DFT results

| Formula | Space group | System | Method | Remark | Result | experiment |
|---|---|---|---|---|---|---|
| bismuthinite (Bi2S3) | Pnma | Pb on Bi's site, site 4c at 0.01 0.25 0.17 | r2SCAN+rVV10 with HSE06 band edges | further charges may be stable | E(3+/+) - E_VBM 0.40 eV; E_CBM - E(3+/+) 1.58 eV; E(+/-) - E_VBM 0.72 eV; E_CBM - E(+/-) 1.27 eV | - |
| YNiPd | Imma | - | DFT (r2SCAN) | - | mean Y Bader volume 15.1 Å3; mean Ni Bader volume 15.5 Å3; mean Pd Bader volume 20.1 Å3 | - |
| monoclinic CuAuS₄ | P2/c | - | r2SCAN+SOC | - | spin splitting ΔEVB 0.00 meV; k-linear spin-splitting coefficient of the valence band 0.00 eV Å; spin-orbit-induced spin splitting in the conduction band 0.00 meV; SOC-induced spin-splitting parameter α (conduction band) 0.00 eV Å | - |
| monoclinic Ca₃Cu₃Ga₆Sn₂Si | C2 | - | DFT (r2SCAN) | - | V/N 19.6 Å3/atom | - |
| α-quartz SiO2 | P3221 | Mg on Si's site next to interstitial Na | DFT (r2SCAN) | - | pair binding energy (positive if bound) for Mg(Si)⁻ + Naᵢ⁺ ⇌ (Mg(Si)-Naᵢ)⁰ 1.43 eV; pair binding energy (positive if bound) for Mg(Si)²⁻ + Naᵢ⁺ ⇌ (Mg(Si)-Naᵢ)⁻ 2.39 eV | - |
| rhombohedral Na₂AuInI₆ | R3 | - | r2SCAN+rVV10 | - | occupied I 5p band center relative to the valence band maximum -1.79 eV | - |
| Rh2PdIn4 | I4/mmm | - | DFT (r2SCAN) | - | EFG Vzz (In) 15.4 ×10²¹ V/m²; ηQ(In) 0.43; magnitude of the In quadrupole coupling constant 287 MHz; highest nuclear quadrupole resonance frequency of indium 47.0 MHz | - |
| NaCu2H3S2O10 | C2/m | - | r2SCAN+U | - | magnetic moment per atom 0.00 μ_B/atom | - |
| hexagonal WSeS | P-6m2 | - | r2SCAN+rVV10 and r2SCAN | - | peak center of the strongest Raman line 255 cm-1; Raman peak area percent (strongest line) 40; differential Raman cross section per unit volume of the strongest line 1900 ×10⁻⁹ per cm per sr; Raman efficiency summed over all modes 4700 ×10⁻⁹ per cm per sr; ⟨ε∞⟩ 11.31 | - |
| LuRh3C | Pm-3m | electrons | HSE06+SOC | - | S (900 K, doping 1e+18 cm⁻³) 8 μV K⁻¹; S (900 K, doping 1e+19 cm⁻³) 7 μV K⁻¹; S (900 K, doping 1e+20 cm⁻³) -1 μV K⁻¹; S (900 K, doping 1e+21 cm⁻³) -41 μV K⁻¹ | - |
| CoNi2Pd3 | Pmmn | - | DFT (r2SCAN) | - | EFG Vzz (Co) -2.89 ×10²¹ V/m²; ηQ(Co) 0.69; magnitude of the Co quadrupole coupling constant 29.4 MHz; highest nuclear quadrupole resonance frequency of cobalt 5.98 MHz; EFG Vzz (Ni) -1.63 ×10²¹ V/m²; ηQ(Ni) 0.18 | - |
| tetragonal NaPrRuH₆ | P4/nmm | - | DFT-PBEsol | - | magnetic moment per atom 0.22 μ_B/atom | - |
| C4H10N2O4 | P212121 | -0.5% biaxial strain in the (001) plane | EV93 | - | directionally averaged hole effective mass (harmonic mean) 5.215 m0 | - |
| orthorhombic Mg₂GaPN₄ | Pmn2₁ | gallium self-interstitial, growth conditions giving the lowest defect formation energy | r2SCAN with HSE06 band edges | further charges may be stable | defect formation energy ΔHD,q (q = +1, EF = EV) 3.75 eV; defect formation energy ΔHD,q (q = 0, EF = EV) 7.74 eV | - |
| monoclinic Ca₃Ag₄Zn₂ | C2/m | - | DFT (r2SCAN) | - | maximum ρλ over the transport axes 22.1 ×10⁻¹⁶ Ω m² | - |
| CuSc5S8 | F-43m | at 600 K | DFT (r2SCAN) | - | ω at 50% κph accumulation (100 nm grains) 54 cm-1; ω at 90% κph accumulation (100 nm grains) 153 cm-1 | - |
| orthorhombic ScWMo₂ | Imm2 | - | DFT (r2SCAN) | - | maximum ρλ over the transport axes 13.2 ×10⁻¹⁶ Ω m² | - |
| BiGa2OF7 | Imm2 | - | DFT (r2SCAN) | - | second-order elastic constant C11 168 GPa; second-order elastic constant C12 49.2 GPa; second-order elastic constant C13 27.8 GPa; second-order elastic constant C22 160 GPa; second-order elastic constant C23 23.8 GPa; second-order elastic constant C33 103 GPa | - |
| W-doped Ta₂O₅ glass (16 cation % W) | - | - | r2SCAN with HSE06's shift | a learned potential made the glass | calculated Tauc gap 4.229 eV; n(633 nm) 2.063 | - |
| wurtzite GaN | P63mc | Zn on Ga's site next to interstitial F | DFT (r2SCAN) | Zn_Ga–F_i can rearrange into a lower defect | E(0/-) - E_VBM 0.60 eV; E(-/2-) - E_VBM 0.94 eV | - |
| trigonal BaPdSeO₆ | P312 | - | r2SCAN shifted to the HSE06 gap | - | n(0) 2.15; electronic part of the relative permittivity (εel) 4.64; refractive index n (λ = 589 nm) 2.27; long-wavelength Δn 0.231; birefringence Δn at 589 nm 0.293; Abbe number 13 | - |
| orthorhombic CdZn₃Se₄ | Amm2 | - | r2SCAN+rVV10 shifted to the HSE06 gap | - | calculated optical absorption onset relative to Eg 0.09 eV; optical absorption edge at 10 μm⁻¹ (direct transitions only) 3.50 eV; coefficient of direct absorption for 589 nm light 0.85 per μm; ideal solar cell efficiency η (thickness L = 0.5 μm, direct absorption) 19.5 % | - |
| Ag2CdGeTe2Se2 | Fmm2 | - | r2SCAN+rVV10 | - | occupied Se 4p band center relative to the Fermi level -3.34 eV | - |
| La2Pt2Zn | P4/mbm | - | DFT (r2SCAN) | - | E_form -1.01 eV atom⁻¹ | - |
| Ga2Te3 | Cc | - | HSE06+D3 | - | calculated direct band gap 1.41 eV; bandgap calculated with spin–orbit coupling (SOC) 1.07 eV; theoretical density 5.85 g/cm3; E_hull (compound itself excluded from the hull) -9 meV per atom | Ga2Te3 (cubic, F-43m): density 5.57 g/cm³ (298 K); Ga2Te3 (sphalerite type, F-43m): band gap 1.1 eV |
| K2ZnSnO4 | I-4 | - | hybrid DFT (HSE06) | - | calculated energy gap 3.47 eV | - |
| trigonal RhNiCu | P3m1 | - | DFT (LDA) | doubtful: it includes the strain energy of another functional's geometry | E_form 0.11 eV atom⁻¹ | - |
| FeRh5Pt6 | Immm | - | DFT (r2SCAN) | - | calculated energy gap 0.00 eV | - |
| Nb-Ta-W-Ti-O glass (cation ratio Nb:Ta:W:Ti = 44:21:18:17) | - | - | r2SCAN+rVV10 | a learned potential made the glass | density (d) 4.930 g/cm3; Young's modulus E 64.707 GPa; average cation coordination 5.420; mean bond distance 1.924 Å; per-atom formation energy -2.805 eV atom⁻¹ | - |
| half-Heusler LiInGe | F-43m | - | DFT (r2SCAN) | - | second-order elastic constant C11 98.5 GPa; second-order elastic constant C12 26.3 GPa; second-order elastic constant C44 45.6 GPa | - |
| monoclinic NaFeP₂O₇ | P2₁/c | - | r2SCAN+U | - | electron effective mass along an axis tilted 3 degrees from [101] 29 m0 | - |
| La3Rh2Au4 | C2/m | - | DFT (r2SCAN) | - | ε1 at 633 nm 1.1; imaginary relative permittivity (2nk) at 633 nm 18 | - |